With DD-RSH-CAM with spin-orbit coupling, we obtain for BrI3Tl2 (space group I4mm) a calculated excess of the least direct gap over the band gap by DD-RSH-CAM of 0.27 eV.
With DD-RSH-CAM with spin-orbit coupling, we obtain for rock-salt CsH (space group Fm-3m) a calculated excess of the least direct gap over the band gap by DD-RSH-CAM of 0.00 eV.
Calculations on β-BiKS2 with DD-RSH-CAM with spin-orbit coupling yield a calculated excess of the least direct gap over the band gap by DD-RSH-CAM of 0.32 eV.
Calculations on AgAlGeSe4 (space group I-4) with DD-RSH-CAM with spin-orbit coupling yield a calculated excess of the least direct gap over the band gap by DD-RSH-CAM of 0.00 eV.
Calculations on RbNaI2 (space group R-3m) with DD-RSH-CAM with spin-orbit coupling yield a calculated excess of the least direct gap over the band gap by DD-RSH-CAM of 0.00 eV.
With DD-RSH-CAM with spin-orbit coupling, we obtain for Ag3NaS2 (space group Fd-3m) a calculated excess of the least direct gap over the band gap by DD-RSH-CAM of 0.00 eV.
Calculations on LiBH4 (space group P42/nmc) with DD-RSH-CAM yield a calculated excess of the least direct gap over the band gap by DD-RSH-CAM of 0.00 eV.
Calculations on PbBrCl3 (space group P21/m) with DD-RSH-CAM with spin-orbit coupling yield a calculated excess of the least direct gap over the band gap by DD-RSH-CAM of 0.00 eV.